Simulation summary

CaMo6Te6 in P-6, neutral Te vacancy (site 1 of 2), 26-atom cell / DFT-r2SCAN / calculated gap between the highest occupied and lowest unoccupied levels 0.080 eV
BaP₈ in No. 2 / DFT-HSE06 / calculated smallest direct gap 1.80 eV
CaIrIn₂Ga₂ in No. 51 / DFT-r2SCAN / L* 81 / CIE a* -2 / b* coordinate in CIELAB colour space -1 / CIELAB chroma C* 2
AgCuAl₂S₄ in No. 121 / DFT-r2SCAN / calculated smallest direct gap 1.847 eV
Ti₀.₆La₀.₄O₁.₅₄N₀.₁₇ in contact with 4H-SiC / DFT-r2SCAN (remark: a learned potential made the glass) / ρ (insulator) 4.78 g/cm³ / insulator's high-frequency relative permittivity ε∞ 4.69
Pd₄PtBi₂ in No. 12 / DFT-r2SCAN / 44 component of the elastic stiffness tensor in Voigt notation 49.6 GPa / 55 component of the elastic stiffness tensor in Voigt notation 30.6 GPa / 66 component of the elastic stiffness tensor in Voigt notation 36.2 GPa / 15 component of the elastic stiffness tensor in Voigt notation 4.4 GPa / 25 component of the elastic stiffness tensor in Voigt notation -7.1 GPa / 35 component of the elastic stiffness tensor in Voigt notation 9.3 GPa
Ba₂Hg(BO₃)₂ in No. 15 / DFT-r2SCAN / volume per atom 18.9 A^3/atom
C20H14BN in P21 / r²SCAN+rVV10 / mean net atomic charge of C from Bader analysis -0.06 e / mean net atomic charge of H from Bader analysis 0.05 e / mean net atomic charge of B from Bader analysis 2.10 e / mean net atomic charge of N from Bader analysis -1.57 e
Zr5C3N2 in R-3m, (10-11) surface, ending in C over Zr, N, Zr and Zr and, on the other side, ending in N over Zr, C, C, Zr and Zr / DFT-r2SCAN / mean surface energy γ 3.22 J m-2 / average of the principal surface stresses (mean of both faces, tension positive) 0.0 N/m
Nb₂CoZn₃ in No. 194 / DFT-r2SCAN / total magnetic moment per atom 0.00 μB/atom
Sr₂Cu(HSeO₃)₂(SeO₃)₂ in No. 2 / DFT-HSE06 / high-frequency dielectric constant 3.03 / refractive index 1.74 / birefringence magnitude 0.158 / sub-bandgap reflectance 0.073 / electronic dipole polarizability 28.9 Å³ per formula unit
Cs2TiGe3O9 in P63/m, at 300 K / DFT-r2SCAN / 50% thermal conductivity accumulation frequency at 100 nm grain size 55 1/cm / 90% thermal conductivity accumulation frequency at 100 nm grain size 286 1/cm